Calculated properties

| crystal | space group | functional | result |
|---|---|---|---|
| Ca(SCN)₂·4H₂O | P3₂21 | r2SCAN+rVV10 | shear modulus G 9.9 GPa; Young modulus 26.2 GPa; Poisson coefficient 0.32; calculated density 1.71 g/cc; incompressibility K 24.3 GPa; universal elastic anisotropy (AU) 0.63 |
| Pd₅Co₃ | P4/mmm | r2SCAN meta-GGA | Re(ε) at 633 nm -13; ε″(633 nm) 22 |
| PdMn₂Zr₃ | P4/mmm | r2SCAN+SOC | orbital magnetic moment of palladium with spins along c 0.003 μB; mL(Pd) with spins along the a direction 0.008 μB |
| K3Sm2YSe6 | C2/m | r2SCAN+rVV10 | V/N 29.3 Å^3/atom |